DFT results

Task: estimate the MS0 result for Ta substituting for Ga in zinc-blende GaSb (F-43m) (3.7% Ta) (remark: doubtful: the moment doesn't fit the electron count, so bands are partly filled on this k-mesh).
Answer: net spin magnetisation per cell 1.75 μB and maximum local spin moment 1.026 μB

Task: estimate the hybrid DFT (HSE06) result for Bi substituting for Te in USbTe (P4/nmm) (1 in 8).
Answer: net spin magnetisation per cell 21.02 μB and maximum local spin moment 2.687 μB

Q: What does TM give for an arsenic-for-sulfur substitution (AsS) (site 2 of 3) in ordered Mg₀.₄Cd₀.₆S₀.₆Se₀.₄ (No. 44) (site fraction 1/9)?
A: The net spin magnetisation per cell is 1.001 μB and the maximum local spin moment is 0.286 μB.

Task: estimate the vdW-DF-C09 result for a neutral aluminum-site vacancy (VAl) (site 6 of 6) in Al₃NP₂ (No. 156) (48-atom supercell) (remark: doubtful: the moment doesn't fit the electron count, so bands are partly filled on this k-mesh).
Answer: net spin magnetisation per cell 1.942 μB and maximum local spin moment 0.489 μB

Q: What does r²SCAN+rVV10 give for a nickel-for-zinc substitution (NiZn) in ZnO (No. 108) (site fraction 1/16)?
A: The net spin magnetisation per cell is 2 μB and the maximum local spin moment is 1.619 μB.

Task: estimate the DFT (r2SCAN) result for a neutral Ca vacancy in LiCaCl3 (R3c) (40-atom cell).
Answer: net spin magnetisation per cell 2 μB and maximum local spin moment 0.256 μB

Task: estimate the BEEF-vdW result for an arsenic-for-silicon substitution (AsSi) (site 1 of 3) in SiO₂ (No. 12) (site fraction 1/12).
Answer: net spin magnetisation per cell 1 μB and maximum local spin moment 0.222 μB

Task: estimate the DFT-PBEsol result for a neutral oxygen-site vacancy (VO) (site 4 of 4) in BaNpP₂O₈ (No. 15) (48-atom supercell).
Answer: net spin magnetisation per cell 12 μB and maximum local spin moment 2.667 μB

Task: estimate the DFT-PBEsol result for a thallium-for-mercury substitution (TlHg) in ordered Mg₀.₅Hg₀.₂₅Zn₀.₂₅S (No. 156) (site fraction 1/4) (remark: doubtful: the moment doesn't fit the electron count, so bands are partly filled on this k-mesh).
Answer: net spin magnetisation per cell 0.556 μB and maximum local spin moment 0.108 μB

Q: What does DFT-PBEsol give for a tin-for-selenium substitution (SnSe) in chalcopyrite CuAlSe₂ (No. 122) (site fraction 1/16) (remark: doubtful)?
A: The net spin magnetisation per cell is 0.220 μB and the maximum local spin moment is 0.036 μB.

Q: What does DFT-PBEsol give for a mercury-for-sodium substitution (HgNa) in NaAg₃HfS₄ (No. 215) (site fraction 1/4)?
A: The net spin magnetisation per cell is 0.988 μB and the maximum local spin moment is 0.298 μB.

Task: estimate the AM05 result for Mg substituting for Li in a sheet of Li2PdI6 (1 in 8) (remark: doubtful: a missing or small moment may come from starting with too little spin, or none).
Answer: net spin magnetisation per cell 0.000 μB and maximum local spin moment 0.000 μB

Q: What does optPBE-vdW give for a neutral palladium-site vacancy (VPd) in RaPdO₂ (No. 63) (32-atom supercell) (remark: doubtful: the moment doesn't fit the electron count, so bands are partly filled on this k-mesh)?
A: The net spin magnetisation per cell is 1.258 μB and the maximum local spin moment is 0.248 μB.